DFT results

At the r2SCAN level, HfSiC2 (#115) (+2% (001) biaxial strain) shows a lattice constant a of 3.366 Å, a lattice constant c of 4.706 Å, a density of 7.181 g/cm³, a mean distance to the nearest neighbour of 2.013 Å, a shortest distance from Si to its first shell of neighbours of 1.969 Å and a longest distance from Si to its first shell of neighbours of 1.969 Å. According to PBEsol, zirconia (#137) (at 2.5 GPa) has a lattice constant a of 3.573 Å, a lattice constant c of 5.146 Å, a density of 6.230 g/cm³, a mean distance to the nearest neighbour of 2.073 Å, a shortest distance from O to its first shell of neighbours of 2.073 Å and a longest distance from O to its first shell of neighbours of 2.073 Å. When ZrO2 (tetragonal, P42/nmc) at ambient pressure is measured, a = 5.11 Å (face-centred fluorite-type cell) and the density is 6.1 g/cm³.